At the r2SCAN+U level, Ag3MnV2O8 (C2/m, No. 12) shows a cell volume of 359.0 Å³ and a number of formula units Z of 2.

According to DFT (r2SCAN), CsAu3Te2 (P-3m1) has a conventional cell volume of 214.7 Å³ and a number of atoms in the cell of 6.

At the DFT (r2SCAN) level, Mn6Fe7 (I4/mmm, No. 139) shows a unit cell volume of 326.0 Å³ and a number of formula units Z of 2.

According to DFT (r2SCAN), Fe5CoRh2 (I4/mmm, No. 139) has a unit cell volume of 201.0 Å³, a number of atoms in the cell of 16 and a volume per atom of 12.57 Å³.